Simulation summary

crystal & space group & functional & result \\
\hline
PdTl6 & P4/mmm & SOGGA & unit cell volume 182.9 Å³; number of formula units Z 1; volume per atom 26.13 Å³ \\
RaPb2As2 & R-3m & r²SCAN+rVV10 & volume of the conventional unit cell (hexagonal axes, Z = 3) 489.9 Å³ \\
ordered W$_{0.5}$Mo$_{0.5}$Se$_3$ & P4mm & PET-OMAD-S (machine-learned potential) & cell volume V 256.3 Å³; number of atoms in the cell 8 \\
ZnCd$_2$MgO$_4$ & Pm & r²SCAN & unit cell volume 111.0 Å³; number of formula units Z 1 \\